{"compound": "FePdCu2", "space_group": "I-4m2", "system": "spins up-up-down", "method": "N12", "density of states within about 0.4 eV of the Fermi level [states/eV per atom]": 0.894, "spin polarisation near the Fermi level [%]": -22.43, "largest spin moment on one atom [μB]": 2.770, "energy relative to the parallel start [meV per Fe atom]": 56.45}
{"compound": "Co2CuPtNi2Si6", "space_group": "Pm, #6", "method": "r²SCAN", "density of states within about 0.4 eV of the Fermi level [states/eV per atom]": 0.439}
{"compound": "Sc2AgGa", "space_group": "P4/mmm, #123", "method": "HSE", "density of states within about 0.4 eV of the Fermi level [states/eV per atom]": 0.488}
{"compound": "ZrTiIr4Cu2", "space_group": "P4/mmm, #123", "method": "GGA-PBEsol", "density of states within about 0.4 eV of the Fermi level [states/eV per atom]": 0.714}
{"compound": "TiRu2Al", "space_group": "P4/mmm, #123", "system": "neutral Ru vacancy, 32-site supercell", "method": "GGA-PBEsol", "density of states within about 0.4 eV of the Fermi level [states/eV per atom]": 0.629}
{"compound": "TaNb5C6", "space_group": "P-3m1, #164", "method": "HSE", "density of states within about 0.4 eV of the Fermi level [states/eV per atom]": 0.283}
{"compound": "PtAg2Cu5", "space_group": "Cm, #8", "method": "GGA-PBEsol", "density of states within about 0.4 eV of the Fermi level [states/eV per atom]": 0.325}
{"compound": "USbBi", "space_group": "P4/nmm", "system": "+1.2% biaxial strain in the (001) plane", "method": "SCAN+rVV10", "density of states within about 0.4 eV of the Fermi level [states/eV per atom]": 2.240, "largest spin moment on one atom [μB]": 2.412}